With isotropic Eliashberg theory in r²SCAN, we obtain for VTiB$_4$ (P6/mmm) an isotropic Eliashberg T$_c$ (r2SCAN, SOC-corrected where applicable) of 0.0 K. Calculations on RbCd2ScBr8 (C2/m) with r²SCAN + SOC yield a hole-band spin splitting of 0.00 meV, a coefficient α of the SOC-induced valence-band spin splitting of 0.00 eV Å, a spin splitting of the conduction band of 0.00 meV and a conduction-band spin-splitting coefficient α of 0.00 eV Å.